## C1 Hf2 N2 Nb1 [I4mm, no. 107]
SCAN results
remark: doubtful: it includes the strain energy of another functional's geometry
E_f: -1.43 eV per atom